First-principles data

| formula | symmetry | method | result |
|---|---|---|---|
| orthorhombic CdSnZn2O4 | Imm2, #44 | SevenNet-0+D3(BJ) (machine-learned potential) | conventional cell volume (Z = 2) 241.7 Å³; volume per atom 15.11 Å³ |
| rhombohedral TiAg | R-3m, #166 | PET-OMat-S (machine-learned potential) | unit cell volume (hexagonal axes, Z = 3) 103.7 Å³ |
| orthorhombic Cu3Zn | Pmm2, #25 | MACE-MPA-0 (machine-learned potential) | volume of the conventional unit cell (4 atoms) 49.93 Å³; volume per atom 12.48 Å³ |
| hexagonal niobium monoxide | P-6m2, #187 | r²SCAN | cell volume (Z = 1) 22.30 Å³; volume per atom 11.15 Å³ |
| monoclinic Sn3C4 | C2/m, #12 | PET-OMAD-S (machine-learned potential) | unit cell volume 404.7 Å³; number of formula units Z 4 |
| monoclinic Co2PdNb4S12 | C2/m, #12 | r²SCAN | unit cell volume (38 atoms) 752.4 Å³ |
| orthorhombic Zr3TiO8 | Amm2, #38 | GGA-PBE | cell volume V 270.1 Å³; number of atoms in the cell 24 |
| orthorhombic W3Ta8Mo | Immm, #71 | HSE | unit cell volume 411.2 Å³; number of atoms in the cell 24; volume per atom 17.13 Å³ |
| trigonal SbSe | P-3m1, #164 | optPBE-vdW | unit cell volume 350.3 Å³; number of atoms in the cell 12 |
| tetragonal ScHfIr2 | I4/mmm, #139 | GGA-PBEsol | cell volume V 133.1 Å³; number of atoms in the cell 8 |
| tetragonal Cd3BeS4 | I-42m, #121 | r2SCANh | conventional cell volume (16 atoms) 351.4 Å³; volume per atom 21.96 Å³ |
| monoclinic Nb4AsP3 | C2, #5 | r²SCAN | volume of the conventional unit cell 261.3 Å³; number of formula units Z 2 |